DFT results

Task: estimate the HSE06+D3(BJ) result for W4Se3S3Te2 in P1.
Answer: volume of the unit cell 230.5 Å³ and number of formula units Z 1